Computed values

PbSb2P2I2 in R3m
functional: PET-MAD-S 1.6 (machine-learned potential)
volume of the conventional unit cell (hexagonal axes, 21 atoms): 615.3 Å³
volume per atom: 29.30 Å³

CsRbLi4As2 in Pmm2
functional: rSCAN
cell volume V: 210.1 Å³
number of formula units Z: 1

cubic CeO2
functional: optB88-vdW
cell volume (12 atoms): 163.2 Å³

Li2Cu2SeTe in P-6m2
functional: WC
remark: doubtful: it relaxed to a cell whose proportions differ from the given one's by over 8%
volume of the unit cell: 106.6 Å³
number of atoms in the cell: 6
volume per atom: 17.77 Å³

FrGe2F5 in I4/mmm
functional: r²SCAN
unit cell volume: 275.2 Å³
number of formula units Z: 2

As2PS6 in P-31m
functional: rev-vdW-DF2
unit cell volume: 183.0 Å³
number of atoms in the cell: 9

Al3S4 in Fd-3m
functional: PBEsol
volume of the unit cell: 998.6 Å³
number of formula units Z: 8
volume per atom: 17.83 Å³

Cu5Ge2S7 in Cc
functional: r²SCAN
volume of the unit cell: 1014 Å³
number of formula units Z: 4
volume per atom: 18.10 Å³

PrNi5 in P6/mmm
functional: r²SCAN
unit cell volume (Z = 1): 83.16 Å³

CaV4O9 in P4/n
functional: PBE+U
volume of the unit cell (28 atoms): 368.8 Å³

Fe6Co in R-3m
functional: r²SCAN
volume of the unit cell (hexagonal axes, 21 atoms): 242.3 Å³
volume per atom: 11.54 Å³

β-Ti
functional: rev-vdW-DF2
cell volume V: 33.73 Å³
number of atoms in the cell: 2
volume per atom: 16.87 Å³

PbZn(OH)4 in C2
functional: r²SCAN+rVV10
cell volume (20 atoms): 203.0 Å³

SrBe2F6 in P2
functional: r²SCAN0
unit cell volume (9 atoms): 111.5 Å³

Au5In4Sn in I4/m
functional: r²SCAN
volume of the conventional unit cell: 459.0 Å³
number of formula units Z: 2
volume per atom: 22.95 Å³

Rb2CaPu3O12 in P-1
functional: r²SCAN+U
volume of the unit cell (Z = 1): 307.1 Å³